Formula  Space group  Theory  Remark  Result
Sc2Ti2CdSb  I4mm  r²SCAN  -  calculated density 5.406 g/cm³; average nearest-neighbor distance 2.911 Å; a-axis length 4.069 Å; length of lattice vector c 15.58 Å; ⟨d⟩ from the Cd site to its 9 NNs 2.940 Å
ordered Mg0.25Cd0.25Zn0.5Se  I-42m  r2SCAN+rVV10  -  calculated density 4.90 g/cm³; decomposition energy (negative if stable) 22 meV atom⁻¹; E_coh per atom 3.11 eV per atom
NiOsO3(OH)  Pm  r2SCAN+U  -  calculated density 8.01 g/cm³; density of states at the Fermi level 0.153 per eV per atom
ordered Al0.5In0.5SiS3  Cm  rVV10  -  calculated density 3.002 g/cm³; average nearest-neighbor distance 2.243 Å; a-axis length 12.22 Å; unit-cell edge length b 3.522 Å; length of lattice vector c 10.04 Å; interaxial angle β in the conventional cell 90.97 degrees
MnNiGe  F-43m  r²SCAN  -  calculated density 7.12 g/cm³; decomposition energy (negative if stable) 87 meV atom⁻¹; E_coh per atom 4.17 eV per atom; density of states at the Fermi level 0.49 per eV per atom
glassy Se0.38As0.31Sb0.31  -  r2SCAN+rVV10  a learned potential made the glass  mass density (ρ) 5.187 g/cm³; tensile modulus 21.327 GPa; ⟨CN⟩ 2.693; average distance between bonded atoms 2.606 Å; energy of formation -0.046 eV per atom
Pt3TlAs  P4mm  r²SCAN  -  calculated density 15.18 g/cm³; decomposition energy (negative if stable) -33 meV atom⁻¹; E_coh per atom 4.69 eV per atom; density of states at the Fermi level 0.18 per eV per atom
glassy silicon yttrium oxynitride (Si0.86Y0.14O1.681N0.166)  -  a learned potential  -  mass density (ρ) 2.701 g/cm³; atom density 70.390 atoms/nm³; average cation coordination 4.274
AgCd2AlS4  Aem2  HSE  -  calculated density 4.319 g/cm³; average nearest-neighbor distance 2.380 Å; a-axis length 8.045 Å; unit-cell edge length b 7.915 Å; length of lattice vector c 11.79 Å
Na4Cd3In  P-4m2  r²SCAN  -  calculated density 4.72 g/cm³; decomposition energy (negative if stable) 3 meV atom⁻¹; E_coh per atom 1.40 eV per atom; density of states at the Fermi level 0.36 per eV per atom
Rb5TlC2O6F2  Pm  HSE  -  calculated density 4.200 g/cm³; average nearest-neighbor distance 1.990 Å; a-axis length 7.568 Å; unit-cell edge length b 6.163 Å; length of lattice vector c 7.605 Å; interaxial angle β in the conventional cell 118.3 degrees
LiHgPb2  P4/mmm  r²SCAN  -  calculated density 10.40 g/cm³; E_coh per atom 2.09 eV per atom; density of states at the Fermi level 0.349 per eV per atom